First-principles data

With r²SCAN, we obtain for KLa5S8 [I-4] a mn* parallel to the (001) plane of 0.80 mₑ and a me* along c of 1.3 mₑ.

With r2SCAN+rVV10, we obtain for PaAgTl2S4 [P2/m, No. 10] a me* (10° from c*) of 1.2 mₑ, an electron effective mass along a direction 10° from [100] of 2.5 mₑ and an effective electron mass in the b direction of 3.7 mₑ.